| Formula | Space group | Functional | Result |
|---|---|---|---|
| Y2CoSi3 | P6/mmm | r²SCAN | energy above the convex hull 23 meV per atom; E_coh per atom 5.27 eV/atom; Fermi-level density of states 0.47 per eV per atom; Sommerfeld constant without mass enhancement 6.72 mJ/(mol K²); density 4.83 g/cm³ |
| AsGeIr | P21/c | r²SCAN | energy above the convex hull 6 meV per atom; E_coh per atom 5.03 eV/atom; Fermi-level density of states 0.03 per eV per atom; Sommerfeld constant without mass enhancement 0.21 mJ/(mol K²); density 11.03 g/cm³; formation enthalpy with spin-orbit coupling -0.395 eV/atom |
| Pt2Se3Sn | P-3m1 | r²SCAN | energy above the convex hull 121 meV per atom; E_coh per atom 4.13 eV/atom; Fermi-level density of states 0.49 per eV per atom; Sommerfeld constant without mass enhancement 6.84 mJ/(mol K²); density 9.56 g/cm³; formation enthalpy with spin-orbit coupling -0.412 eV/atom |
| AlPt2SiY | P4/nmm | r²SCAN | energy above the convex hull 4 meV per atom; E_coh per atom 5.97 eV/atom; Fermi-level density of states 0.52 per eV per atom; Sommerfeld constant without mass enhancement 6.15 mJ/(mol K²); density 10.04 g/cm³; formation enthalpy with spin-orbit coupling -1.209 eV/atom |